DFT results

bcc Fe (Im-3m) | PBE | unit cell volume (2 atoms): 22.82 Å³
Sc6AlGaSi4 (C2/m) | PBEsol | unit cell volume: 437.2 Å³ | number of formula units Z: 2
ordered In0.8Al0.2Sb (I-4m2) | PET-OMat-S (machine-learned potential) | unit cell volume: 703.6 Å³ | number of atoms in the cell: 20 | volume per atom: 35.18 Å³
O6RuSrTe (P312) | MACE-MPA-0+D3(BJ) (machine-learned potential) | unit cell volume (9 atoms): 130.0 Å³ | volume per atom: 14.44 Å³
Br4CuLi2 (C2/m) | r2SCAN | unit cell volume: 324.1 Å³ | number of atoms in the cell: 14 | volume per atom: 23.15 Å³
Be2Ir2La (I4/mmm) | r2SCAN | unit cell volume: 167.3 Å³ | number of formula units Z: 2
Ru2VGe (Fm-3m) | BEEF-vdW | unit cell volume: 220.3 Å³ | number of atoms in the cell: 16
Ag2AuIn (I4/mmm) | r2SCAN+D3(BJ)-ATM | unit cell volume: 145.0 Å³ | number of atoms in the cell: 8 | volume per atom: 18.12 Å³
D022 Al3Ta | r2SCAN | unit cell volume (Z = 2): 125.5 Å³
AgGaHg2 (R3m) | r2SCAN | unit cell volume (hexagonal axes, Z = 3): 247.9 Å³ | volume per atom: 20.66 Å³
Cd5S3Se3Zn (P3m1) | Stillinger-Weber (force field) | unit cell volume: 303.6 Å³ | number of formula units Z: 1
Cr2N (P-31m) | B3LYP | unit cell volume (9 atoms): 99.45 Å³
SnSe2 (P21/c) | rev-vdW-DF2 | unit cell volume (12 atoms): 363.2 Å³
Ag11F72KV12 (C2/m) | r2SCAN | unit cell volume (Z = 2): 2755 Å³
B3N2P (Cm) | GFN1-xTB (tight binding) | unit cell volume (12 atoms): 115.3 Å³
C4GeHf2Ti (P3m1) | HSE06 | unit cell volume: 113.2 Å³ | number of atoms in the cell: 8 | volume per atom: 14.15 Å³